First-principles data

Q: What does DFT-r2SCAN give for LaAu3Sn2 (Immm)?
A: The volume of the unit cell (24 atoms) is 564.2 Å³ and the volume per atom is 23.51 Å³.

Task: estimate the DFT-r2SCAN result for lithium metaborate (P2₁/c).
Answer: cell volume 147.4 Å³ and number of formula units Z 4

Q: What does SevenNet-l3i5 (machine-learned potential) give for Sr₂SnPbO₆ (P4/mmm)?
A: The unit-cell volume (10 atoms) is 148.7 Å³.

Q: What does DFT-r2SCAN give for KPd₃Tl₂ (P6/mmm)?
A: The conventional cell volume (6 atoms) is 132.9 Å³.

Q: What does AM05 give for chalcopyrite cadmium silicon arsenide (I4̄2d)?
A: The cell volume is 386.5 Å³ and the number of atoms in the cell is 16.

Task: estimate the DFT-r2SCAN result for Tc₂OsC (P6̄m2).
Answer: unit cell volume (4 atoms) 47.84 Å³

Q: What does non-SCC DFTB (tight binding) give for silica (I4/mmm)?
A: The unit-cell volume (24 atoms) is 400.4 Å³ and the volume per atom is 16.68 Å³.

Task: estimate the MACE-MPA-0 (machine-learned potential) result for HfTa₃Pd₂Si₄ (Cm).
Answer: unit cell volume (20 atoms) 305.1 Å³ and volume per atom 15.26 Å³

Q: What does PET-MAD-S 1.6 (machine-learned potential) give for ordered In₀.₅Ga₀.₅As (P3m1)?
A: The conventional cell volume is 307.9 Å³, the number of atoms in the cell is 12 and the volume per atom is 25.66 Å³.

Task: estimate the PBE+D3(BJ) result for TiSnS₃Se (P3m1).
Answer: volume of the unit cell (6 atoms) 122.6 Å³

Task: estimate the DFT-PBEsol result for KLiTe (P4/nmm).
Answer: volume of the unit cell (6 atoms) 174.3 Å³

Task: estimate the TM result for Cr₇Sn (Pm3̄).
Answer: conventional cell volume 99.91 Å³, number of formula units Z 1 and volume per atom 12.49 Å³